Simulation summary

VFePt2 in Pmmn was studied in DFT (PBEsol) (remark: doubtful), where its total spin moment equals 1.87 μB per formula unit.

Within r2SCAN meta-GGA, MgSr2O2F2 in I4/mmm, no. 139 is found to have a total spin moment of 0.00 μB per formula unit.

the iron silver germanide Fe2AgGe in P-3, no. 147 was studied in r2SCAN meta-GGA (remark: the magnetic order is undecided), where its total spin moment equals 4.93 μB per formula unit.

Within r2SCAN meta-GGA, the Nb-Fe-Ru compound Nb2Fe3Ru in P6_3/mmc, no. 194 is found to have a total spin moment of 0.00 μB per formula unit.

the barium manganese iron oxide BaMn2Fe4O11 in Cc, no. 9 was studied in r2SCAN+U, where its total spin moment equals 6.00 μB per formula unit.

the Y-Ni-Cu compound Y3Ni2Cu9 in Immm, no. 71 was studied in r2SCAN meta-GGA, where its total spin moment equals 0.00 μB per formula unit.

Within DFT (PBE), the titanium vanadium oxide TiVO3 in R3c, no. 161 (remark: other calculations of this phase find no net moment) is found to have a total spin moment of 2.97 μB per formula unit.

Within r2SCAN meta-GGA, the tantalum gallium nitride Ta3Ga2N in P4_132, no. 213 is found to have a total spin moment of 0.00 μB per formula unit.